Computed values

Compound & Space group & System & Functional & Remark & Result \\
\hline
BeO$_{6}$Zn$_{5}$ & P31m & - & PBE & doubtful & static dielectric constant 10.0 \\
Ni$_{3}$O$_{2}$ & R$\bar{3}$m & - & PET-OMAD-S (machine-learned potential) & - & bulk modulus 112 GPa \\
MgOY$_{3}$ & Pm$\bar{3}$m & - & PET-OMat, quasi-harmonic to first order, on a structure that the potential relaxed and DFT didn't & - & mean linear thermal expansion at 300 K by a learned potential 12.1 10⁻⁶/K; mean linear thermal expansion from 300 to 1000 K by a learned potential 12.9 10⁻⁶/K; mean Grüneisen parameter at 300 K by a learned potential 1.38; thermal pressure coefficient at 300 K by a learned potential 2.33 MPa/K; thermal expansion along a at 300 K by a learned potential 12.1 10⁻⁶/K; thermal expansion along b at 300 K by a learned potential 12.1 10⁻⁶/K \\
L10 martensite FeGaNi$_{2}$ & - & - & r²SCAN & - & density 8.65 g/cm³; energy above competing phases 24 meV/atom; cohesive energy 4.44 eV/atom; states at Fermi level 1.09 per eV per atom \\
CoPtV & Imm2 & - & r²SCAN & - & formation energy -0.32 eV/atom \\
Cu3Mn4ThO12 & Im-3 & double counting: following, kelvin: 600 & PBEsol+DMFT at 600 K, paramagnetic & - & paramagnet's gap by DMFT 0.0 eV; mass enhancement by DMFT 4.2; electronic heat capacity coefficient γ by DMFT, per formula unit 309.4 mJ/(mol K²); paramagnet's largest lasting local moment along one axis by DMFT 2.8 μB; largest instantaneous local moment along one axis by DMFT 3.04 μB \\
YP12I3 & P-1 & start: r²SCAN & GW (G₀W₀@r2SCAN) & - & computed band gap 1.01 eV \\
PbMnO3 & R-3m & compare: structure & LDA & - & volume in LDA 12.58 Å³ per atom; formation energy in LDA -1.674 eV per atom; largest moment on an atom in LDA 2.27 μB \\
La$_{5}$NaO$_{18}$Ti$_{5}$ & R3 & - & r²SCAN & - & electronic permittivity by r2SCAN 5.55 \\
PtSi$_{4}$TiZr$_{2}$ & Pm & +2% biaxial strain in the (001) plane, other dimensions held & PET-MAD-S 1.6 (machine-learned potential) & - & energy relative to the unstrained cell 13.22 meV/atom; mean in-plane stress, positive in tension 6.142 GPa \\
Pd3Tl2Se2 & R-3m & - & r2SCAN with spin-orbit coupling & - & band gap by r2SCAN with spin-orbit coupling 0.00 eV; topological band gap by r2SCAN 0.00 eV \\
SbThTi(001) surface & I4/mmm & - & RPBE & - & energy of CH4's fragments side by side in RPBE 0.36 eV \\
Ge2SiH & P1 & - & r2SCAN+rVV10 & - & volume 18.0 Å³/atom \\
chromium diselenide (CrSe$_{2}$) & - & two-dimensional structure, two layers, parallel, Se over a deeper Se & LDA & - & density of states within about 0.2 eV of the Fermi level 0.780 states/eV per atom; spin polarisation near the Fermi level 81.33 %; largest spin moment on one atom 2.301 μB; binding energy of the two layers 0.394 J/m² \\
CdHg$_{2}$S$_{4}$Zn & Cm & +4.5% shear strain between [010] and [100] & PBE & - & energy relative to the unstrained cell 2.202 meV/atom; shear stress 0.633 GPa \\
Ca2PtH4 & I4/mmm & - & r²SCAN & - & density 5.45 g/cm³; energy above competing phases 2 meV/atom; cohesive energy 3.45 eV/atom \\